DFT results

We ran r2SCAN on Sr2RhPtZn6 in Fm-3m and found that its partial DOS of Sr 4d states at EF per eV and Sr atom is 0.53, its partial DOS of Rh 4d states at EF per eV and Rh atom is 0.29, its partial DOS of Pt 5d states at EF per eV and Pt atom is 0.14 and its partial DOS of Zn 3d states at EF per eV and Zn atom is 0.004.
When SrCaPd2Zn in Imm2 is calculated with r2SCAN, the partial DOS of Sr 4d states at EF per eV and Sr atom is 0.53, the partial DOS of Ca 3d states at EF per eV and Ca atom is 0.33, the partial DOS of Pd 4d states at EF per eV and Pd atom is 0.11 and the partial DOS of Zn 3d states at EF per eV and Zn atom is 0.008.